Within r2SCAN+U, CrCoO₃ (space group R3̄) is found to have a Co 3d orbital occupancy per atom of 7.1, a Co 3d-band center vs. VBM (occupied states) of -2.51 eV, a Cr 3d orbital occupancy per atom of 4.1, a Cr 3d-band center vs. VBM (occupied states) of -2.20 eV, an O 2p orbital occupancy per atom of 5.0 and an O 2p-band center vs. VBM (occupied states) of -3.82 eV. Ti₂N₂S (space group P6₃/mmc) was studied in r²SCAN, where its Ti 3d orbital occupancy per atom equals 2.2, its E_F-referenced center of mass of the occupied Ti 3d partial DOS equals -3.98 eV, its N 2p orbital occupancy per atom equals 4.1, its E_F-referenced center of mass of the occupied N 2p partial DOS equals -4.05 eV, its S 3p orbital occupancy per atom equals 4.7 and its E_F-referenced center of mass of the occupied S 3p partial DOS equals -3.45 eV. Ni₄Mg₉La₁₁ (space group Cmmm) was studied in r²SCAN, where its La 5d orbital occupancy per atom equals 2.7, its E_F-referenced center of mass of the occupied La 5d partial DOS equals -1.40 eV, its La 4f orbital occupancy per atom equals 0.1, its E_F-referenced center of mass of the occupied La 4f partial DOS equals -1.05 eV, its Ni 3d orbital occupancy per atom equals 8.9 and its E_F-referenced center of mass of the occupied Ni 3d partial DOS equals -1.78 eV. Within r2SCAN+rVV10, SrInBF₆ (space group P1) is found to have a F 2p orbital occupancy per atom of 5.6 and a F 2p-band center vs. VBM (occupied states) of -4.89 eV. Pd₃B (space group Imm2) was studied in r²SCAN, where its Pd 4d orbital occupancy per atom equals 9.2, its E_F-referenced center of mass of the occupied Pd 4d partial DOS equals -3.21 eV, its B 2p orbital occupancy per atom equals 2.2 and its E_F-referenced center of mass of the occupied B 2p partial DOS equals -4.99 eV. Within r2SCAN+rVV10, Tl3Bi3ZrTe8 (space group R-3m) is found to have a Tl 6s orbital occupancy per atom of 1.9, a Tl 6s-band center vs. VBM (occupied states) of -4.96 eV, a Tl 6p orbital occupancy per atom of 1.2, a Bi 6s orbital occupancy per atom of 2.0, a Bi 6s-band center vs. VBM (occupied states) of -10.83 eV and a Bi 6p orbital occupancy per atom of 2.5. Within r²SCAN, BaIr2GaSi (space group P4/nmm) is found to have a Ba 5p orbital occupancy per atom of 5.9, an E_F-referenced center of mass of the occupied Ba 5p partial DOS of -13.04 eV, an Ir 5d orbital occupancy per atom of 8.2, an E_F-referenced center of mass of the occupied Ir 5d partial DOS of -2.92 eV, a Ga 4s orbital occupancy per atom of 1.3 and an E_F-referenced center of mass of the occupied Ga 4s partial DOS of -6.73 eV. C₁₀H₁₂N₄O (space group P2/c) was studied in r2SCAN+rVV10, where its C 2p orbital occupancy per atom equals 2.7, its C 2p-band center vs. VBM (occupied states) equals -5.39 eV, its H 1s orbital occupancy per atom equals 0.6, its H 1s-band center vs. VBM (occupied states) equals -7.32 eV, its O 2p orbital occupancy per atom equals 5.0 and its O 2p-band center vs. VBM (occupied states) equals -5.11 eV.